Simulation summary

r2SCAN+rVV10, with independent particles run on Ag2 Hg1 Se4 Sn1 in Pmn21 finished: film's extinction coefficient k at 365 nm = 1.11, film's refractive index n at 365 nm = 2.74
r2SCAN, with independent particles run on ScPt2Si in Cmcm finished: film's extinction coefficient k at 365 nm = 2.51, film's refractive index n at 365 nm = 2.70
r2SCAN, with independent particles run on SrCa3Ni in Pnma finished: film's extinction coefficient k at 365 nm = 1.75, film's refractive index n at 365 nm = 0.75
r2SCAN, with independent particles run on Ti5Se4 in I4/m finished: film's extinction coefficient k at 365 nm = 1.57, film's refractive index n at 365 nm = 2.06